Simulation summary

intermetallic Y8CuAl3 in No. 186, (10-11) surface, Y-terminated, with 2 Y beneath by r2SCAN -> work function 3.28 eV
intermetallic CaPb in No. 123, (110) surface, 12.6 Å film by MGGAC -> work function 3.25 eV
niobium telluride NbTe5 in No. 63, (010) surface by r2SCAN -> work function 4.41 eV
zirconium manganese telluride Zr6MnTe2 in No. 189, (11-20) surface, Zr-terminated, with 2 Zr and MnTe2 beneath by r2SCAN -> work function 3.46 eV
L10 CoNi, (201) surface by r2SCAN -> work function 4.65 eV
full-Heusler Co2CrGa, (111) surface, terminated by half a layer of Co, with Ga beneath by r2SCAN -> work function 4.05 eV
intermetallic CaAuGa in No. 62, (001) surface, Ca-terminated, with Au beneath by r2SCAN -> work function 2.83 eV
Y4BiO4Te in No. 123, (001) surface by r2SCAN -> work function 5.49 eV